Computed values

Task: estimate the r2SCAN+U result for Ba3Mn2WO9 in P-3m1, no. 164.
Answer: Mn-projected spin moment magnitude from a calculation with spin-orbit coupling 3.54 μB and net spin magnetisation including spin-orbit coupling 8.00 μB per formula unit

Task: estimate the r2SCAN+rVV10 result for CsYTiS4 in P21/m, no. 11.
Answer: CBM effective mass 2.60 m_0

Task: estimate the HSE06 result for K3I2Br in P-3m1, no. 164.
Answer: theoretical minimum direct band gap 4.94 eV, theoretical SOC-corrected band gap 4.60 eV and theoretical direct gap Eg,dir with spin-orbit coupling included 4.60 eV

Q: What does r2SCAN give for Ca2Pd3CuSi4 in P-4m2, no. 115 (remark: metallic, and in good metals electrons carry most of the heat)?
A: The bulk/shear modulus ratio is 2.97, the longitudinal speed of sound is 5.36 km s⁻¹, the transverse speed of sound is 2.58 km s⁻¹, the average sound velocity is 2.90 km s⁻¹, the Debye temperature is 335 K and the minimum lattice contribution to the thermal conductivity is 0.88 W/(m·K).

Task: estimate the DD-RSH-CAM with spin-orbit coupling result for K6MgBr2Cl6 in Fm-3m, no. 225.
Answer: theoretical Eg^dir − Eg (DD-RSH-CAM) 0.00 eV

Task: estimate the r2SCAN+rVV10 result for a cubic YP (100)/sillenite-type Bi12GeO20 (110) junction.
Answer: shortest interfacial contact distance 2.17 Å and interfacial dipole energy 0.29 eV

Task: estimate the rev-vdW-DF2 result for Ir2ZnGe in Fm-3m, no. 225.
Answer: bulk elastic modulus 225 GPa

Q: What does r2SCAN shifted to the HSE06 gap give for AgAl11O17 in Ama2, no. 40?
A: The a-axis refractive index at 589 nm is 1.67, the RI at 589 nm (along b) is 1.66 and the c-axis refractive index at 589 nm is 1.66.

Q: What does HSE06 give for TaSnSSe3 in P3m1, no. 156?
A: The average DOS within approximately ±0.2 eV of the Fermi level is 0.277 states/eV per atom.

Q: What does r2SCAN+rVV10 give for IrNb3S8 in C2/m, no. 12?
A: The total DOS at the Fermi energy calculated with SOC is 0.26 per eV per atom and the binding energy per atom relative to free atoms (SOC included) is 5.25 eV per atom.

Task: estimate the HSE06 result for BaCuScSe3 in Cmcm, no. 63.
Answer: theoretical minimum direct band gap 1.75 eV and theoretical SOC-corrected band gap 1.41 eV

Task: estimate the r2SCAN result for CaAuSi in Pnma, no. 62.
Answer: Vzz at the Ca nucleus 0.35 ×10²¹ V/m², asymmetry parameter of the electric field gradient at Ca 0.56, magnitude of CQ(Ca) 0.345 MHz, frequency of the uppermost Ca NQR line 0.071 MHz, Vzz at the Si nucleus 2.79 ×10²¹ V/m² and asymmetry parameter of the electric field gradient at Si 0.01